{"compound": "monoclinic Ga2VI8", "space_group": "No. 12", "method": "r2SCAN+U+rVV10 shifted to the HSE06 gap", "computed absorption onset energy minus bandgap [eV]": 0.49, "photon energy at which the direct absorption coefficient reaches 10 μm⁻¹ [eV]": 3.67, "direct-transition absorption coefficient α(589 nm) [per μm]": 0.00, "maximum theoretical PV efficiency for a 0.5-micrometer-thick absorber (direct absorption only) [%]": 5.1}
{"compound": "monoclinic CsCr3S5", "space_group": "No. 12", "method": "r2SCAN shifted to the HSE06 gap", "computed absorption onset energy minus bandgap [eV]": 0.18, "photon energy at which the direct absorption coefficient reaches 10 μm⁻¹ [eV]": 2.40, "direct-transition absorption coefficient α(589 nm) [per μm]": 0.00, "maximum theoretical PV efficiency for a 0.5-micrometer-thick absorber (direct absorption only) [%]": 17.1}
{"compound": "orthorhombic RbKUS4", "space_group": "No. 63", "method": "r2SCAN+rVV10 shifted to the HSE06 gap", "computed absorption onset energy minus bandgap [eV]": 0.13, "photon energy at which the direct absorption coefficient reaches 10 μm⁻¹ [eV]": 1.62, "maximum theoretical PV efficiency for a 0.5-micrometer-thick absorber (direct absorption only) [%]": 29.0}
{"compound": "orthorhombic NaFe3O5", "space_group": "No. 58", "method": "r2SCAN+U shifted to the HSE06 gap", "computed absorption onset energy minus bandgap [eV]": 0.53, "photon energy at which the direct absorption coefficient reaches 10 μm⁻¹ [eV]": 3.46, "direct-transition absorption coefficient α(589 nm) [per μm]": 0.00, "maximum theoretical PV efficiency for a 0.5-micrometer-thick absorber (direct absorption only) [%]": 5.5}
{"compound": "monoclinic SrTi4O8", "space_group": "No. 12", "method": "r2SCAN+U shifted to the HSE06 gap", "computed absorption onset energy minus bandgap [eV]": 0.29, "photon energy at which the direct absorption coefficient reaches 10 μm⁻¹ [eV]": 1.70, "direct-transition absorption coefficient α(589 nm) [per μm]": 12, "maximum theoretical PV efficiency for a 0.5-micrometer-thick absorber (direct absorption only) [%]": 22.0}
{"compound": "triclinic PtAuF6", "space_group": "No. 2", "method": "r2SCAN shifted to the HSE06 gap", "computed absorption onset energy minus bandgap [eV]": 0.03, "photon energy at which the direct absorption coefficient reaches 10 μm⁻¹ [eV]": 2.78, "direct-transition absorption coefficient α(589 nm) [per μm]": 0.00, "maximum theoretical PV efficiency for a 0.5-micrometer-thick absorber (direct absorption only) [%]": 13.7}
{"compound": "Na2LiCuTe2", "space_group": "Ibam", "method": "r2SCAN shifted to the HSE06 gap", "computed absorption onset energy minus bandgap [eV]": 0.13, "photon energy at which the direct absorption coefficient reaches 10 μm⁻¹ [eV]": 3.14, "direct-transition absorption coefficient α(589 nm) [per μm]": 0.00, "maximum theoretical PV efficiency for a 0.5-micrometer-thick absorber (direct absorption only) [%]": 13.1}
{"compound": "galenobismutite (PbBi2S4)", "method": "r2SCAN shifted to the HSE06 gap + spin-orbit coupling", "computed absorption onset energy minus bandgap [eV]": 0.22, "photon energy at which the direct absorption coefficient reaches 10 μm⁻¹ [eV]": 1.70, "direct-transition absorption coefficient α(589 nm) [per μm]": 24, "maximum theoretical PV efficiency for a 0.5-micrometer-thick absorber (direct absorption only) [%]": 26.6}
{"compound": "triclinic KLi2OsBr8", "space_group": "No. 2", "method": "r2SCAN+rVV10 shifted to the HSE06 gap", "computed absorption onset energy minus bandgap [eV]": 0.05, "photon energy at which the direct absorption coefficient reaches 10 μm⁻¹ [eV]": 1.59, "direct-transition absorption coefficient α(589 nm) [per μm]": 23, "maximum theoretical PV efficiency for a 0.5-micrometer-thick absorber (direct absorption only) [%]": 31.5}
{"compound": "rhombohedral Li3Tb3ZrS8", "space_group": "No. 166", "method": "r2SCAN shifted to the HSE06 gap", "remark": "4f levels left out", "computed absorption onset energy minus bandgap [eV]": 0.41, "photon energy at which the direct absorption coefficient reaches 10 μm⁻¹ [eV]": 3.45, "direct-transition absorption coefficient α(589 nm) [per μm]": 0.00, "maximum theoretical PV efficiency for a 0.5-micrometer-thick absorber (direct absorption only) [%]": 6.5}
{"compound": "monoclinic Rb3DyTm2Te6", "space_group": "No. 12", "method": "r2SCAN+rVV10 shifted to the HSE06 gap", "remark": "4f levels left out", "computed absorption onset energy minus bandgap [eV]": 1.01, "photon energy at which the direct absorption coefficient reaches 10 μm⁻¹ [eV]": 3.04, "direct-transition absorption coefficient α(589 nm) [per μm]": 0.00, "maximum theoretical PV efficiency for a 0.5-micrometer-thick absorber (direct absorption only) [%]": 3.0}
{"compound": "orthorhombic Cr2Se2BrCl", "space_group": "No. 25", "method": "r2SCAN+rVV10 shifted to the HSE06 gap", "computed absorption onset energy minus bandgap [eV]": 0.06, "photon energy at which the direct absorption coefficient reaches 10 μm⁻¹ [eV]": 1.30, "maximum theoretical PV efficiency for a 0.5-micrometer-thick absorber (direct absorption only) [%]": 31.1}